DFT results

Formula	Space group	System	Theory	Remark	Result
VAu4	C2/m	-	PBEsol+DMFT	-	maximum long-time d-shell magnetic moment in the paramagnetic phase 2.623 Bohr magnetons; instantaneous d-shell moment (maximum over sites) 2.998 Bohr magnetons
K2SiP2	Ibam	-	MACE-MPA-0+D3(BJ) (machine-learned potential)	-	G_Hill 12.76 GPa; E_Hill 34.06 GPa; Poisson's ratio from the Hill-averaged bulk and shear moduli 0.334; longitudinal sound speed in the polycrystalline material 4.894 km/s; v_t (polycrystal) 2.442 km/s; elastic-constant Debye temperature T_D 274.9 K
HfTiMn2	Fm-3m	double counting: fixed, bands: pbesol, kelvin: 600	PBEsol+DMFT at 600 K with a fixed double counting	-	spectral weight on magnetic ions normalised to the total at the poorer edge of the DMFT energy gap, assigned 0 if there is no gap or a broad band sets it 0.00 %
MnNb3Se6(0001) surface	P6_322	terminated by a half layer of Mn, with 3 Se beneath	r²SCAN	-	half the trace of the surface stress tensor (tensile positive) 0.0 N/m
Cs4BeP2	R-3m	-	GGA-PBEsol	without LO-TO splitting	top zone-centre optical mode 850 cm^-1
YNi2RuGa4	R-3m	-	r²SCAN	-	resistivity × MFP, worst axis 44.4 ×10⁻¹⁶ Ω m²
Ba2ZrNbO6(110) surface	Fm-3m	-	r²SCAN	-	surface formation energy 1.45 J/m²
Cs2SnI6	Fm-3m	-	HSE06 + SOC	-	S (undoped, τ ∝ 1/DOS, 600 K) -550 uV/K; S (undoped, τ ∝ 1/DOS, 900 K) -373 uV/K